Calculated properties

BaAg2F6 (C2/c) / r²SCAN / V/N 18.4 Å³/atom
CsTmS2 (R-3m), 600 K / r2SCAN+rVV10 / lattice thermal conductivity κ_L 1.9 W m-1 K-1 / κ_L (isotopically pure) 1.9 W m-1 K-1 / lattice thermal conductivity of a polycrystal with 100 nm grains 1.5 W m-1 K-1 / lattice heat diffusivity 1.3 mm²/s / heat capacity at constant volume (C_v) 1.48 MJ/(m³ K) / mode-heat-capacity-weighted average anharmonic linewidth as a percentage of frequency 3.9
Fe2Al2SiB6(081) (Cmmm) / PBEsol / work function φ 4.54 eV
a-Ta0.6La0.4O2.1/AlGaAs2 insulator-semiconductor interface / dielectric-dependent PBE0 (remark: a learned potential made the glass; this method failed its lab check) / calculated forbidden gap width of the dielectric 5.865 eV